Calculated properties

BeGeS2Cl2 (space group I4_1/a), temperature: 300
functional: r2SCAN
r2SCAN BTE lattice thermal conductivity along c at room temperature: 0.84 W/m·K

CoAg3Au3In5 (space group P3m1)
functional: r2SCAN
remark: doubtful: the run may have ended in a false, metastable or unconverged electronic or spin state
electronic density of states near the Fermi level (within about 0.4 eV): 0.459 states/eV per atom
spin polarization near the Fermi level: -22.56 %
largest local spin magnetic moment μ_spin: 2.141 Bohr magnetons

HfZr4N4 (space group C2/m)
functional: r2SCAN
formation enthalpy: -1.8 eV/atom

MgZrN2 (space group R-3m), Vac_N defect
functional: DD-RSH-CAM
remark: further charges may be stable
triple donor level (3+/2+) above E_v: 0.96 eV
triple donor level (3+/2+) below E_c: 1.27 eV
double donor level (2+/+) above E_v: 1.63 eV
double donor level (2+/+) below E_c: 0.60 eV
donor level (+/0) above E_v: 2.23 eV
donor level (+/0) below E_c: 0.00 eV

CsSbSe2 (space group P2_1/c)
functional: r²SCAN+rVV10
calculated min. direct gap (incl. SOC): 1.77 eV

Ta2NbW3Mo6 (space group Immm), (100) surface, ending in Ta2NbW3Mo6 over Ta2NbW3Mo6
functional: r2SCAN
surface energy σ: 3.1 J/m²

CaMgZnIn (space group F-43m)
functional: r2SCAN
real relative permittivity (n² − k²) at 633 nm: -21
imaginary part of the dielectric constant at a wavelength of 633 nm: 17

Hf4AuCdC2 (space group P-6m2)
functional: r2SCAN
mean atomic volume: 17 Å3/atom

Sr4Bi3 (space group I-43d)
functional: r2SCAN
superconducting Tc (mu* = 0.10): 0.59 K
superconducting Tc (mu* = 0.16): 0.13 K

Ca4Bi6O13 (space group Amm2)
functional: HSE06
mean atomic volume: 16 Å3/atom

RuOsTe4 (space group P2/m), Os_i⁰ defect, supercell of 24 atoms
functional: r²SCAN+rVV10
calculated energy gap between occupied and unoccupied states: 0.000 eV

MgGeTeO6 (space group P-31c), Mg_Ge defect
functional: r²SCAN with HSE06 band edges
no. of unpaired electrons for defect charge -1: 1
no. of unpaired electrons for defect charge -2: 0.00

Mn5Ge3 (space group P6_3/mcm)
functional: r2SCAN
average on-site force constant of Mn: 128 N/m
average on-site force constant of Ge: 161 N/m

C5H4CaN2O5 (space group P21/c)
functional: r²SCAN+rVV10 shifted to the HSE06 gap
direct absorption onset at α = 1 μm⁻¹: 3.93 eV
calculated absorption onset energy minus bandgap: 0.19 eV
direct absorption onset at α = 10 μm⁻¹: 4.17 eV
direct-transition absorption coefficient α(589 nm): 0.00 per μm
photovoltaic efficiency limit of a 0.5 μm film from direct optical transitions: 0.1 %

VCrFe (space group P4/nmm)
functional: TM
remark: doubtful
calculated E_g: 0.0 eV

Ni14RuCu (space group Amm2)
functional: r2SCAN
saturation magnetisation μ_0M_s: 0.77 T
DOS spin polarization at E_F: -72 %